First-principles data

At the DFT (r2SCAN) level, the Mg$_3$CdS$_4$(230) surface (space group Pmn2$_1$, no. 31) shows a surface energy of 0.59 J/m2. According to N12, the (10-11) surface of PtAg (space group P-3m1) (9.3 Å film) (remark: doubtful: it includes the strain energy of another functional's geometry) has a surface energy of 1.51 J/m2. According to DFT (r2SCAN), the MgCd$_2$ZnTe$_4$(001) surface (space group I$\bar{4}$2m, no. 121) has a surface energy of 0.39 J/m2. According to r2SCAN+rVV10, the (As$_2$)(S$_6$)$_2$(As$_4$O$_6$)$_2$(0001) surface (space group R$\bar{3}$m, no. 166) has a surface energy of 0.14 J/m2. At the r2SCAN+D3(BJ)-ATM+SOC level, the Mg$_2$Y(001) surface (space group I4$_1$/amd, no. 141) (13.8 Å thick) (remark: doubtful: it includes the strain energy of another functional's geometry) shows a surface energy of 0.99 J/m2. According to DFT (r2SCAN), the (111) surface of KPt2 (space group Fd-3m) has a surface energy of 0.90 J/m2. According to DFT (r2SCAN), the Ac$_2$S$_3$(111) surface (space group Pnma, no. 62) has a surface energy of 0.65 J/m2. According to DFT (r2SCAN), the chalcopyrite CuBSe$_2$(110) surface (space group I$\bar{4}$2d, no. 122) has a surface energy of 0.28 J/m2. According to DFT (r2SCAN), the CdZnO$_2$(110) surface (space group Pmc2$_1$, no. 26) has a surface energy of 1.00 J/m2. At the r2SCAN+D3(BJ) level, the (100) surface of Nb3W4Mo4 (space group C2/m) (14.3 Å film) (remark: doubtful: it includes the strain energy of another functional's geometry) shows a surface energy of 4.15 J/m2. At the EAM (force field) level, the (010) surface of TaW3Mo4 (space group Immm) (8.9 Å film) shows a surface energy of 2.33 J/m2. According to DFT (r2SCAN), the Fe$_2$Co$_3$(105) surface (space group I4/mmm, no. 139) has a surface energy of 2.67 J/m2. At the DFT (r2SCAN) level, the CaAl$_2$O$_4$(001) surface (space group P2$_1$/c, no. 14) (outermost layer O, subsurface 2 O) shows a surface energy of 1.75 J/m2. At the r2SCAN+rVV10 level, the Cu$_2$SnSeS$_2$(110) surface (space group Cmc2$_1$, no. 36) shows a surface energy of 0.48 J/m2. At the DFT (r2SCAN) level, the V$_2$Ni$_3$(110) surface (space group Cmcm, no. 63) (8.3 Å thick) shows a surface energy of 2.65 J/m2. According to DFT (r2SCAN), the (103) surface of Zr5Zn4 (space group I4/mmm) has a surface energy of 1.96 J/m2.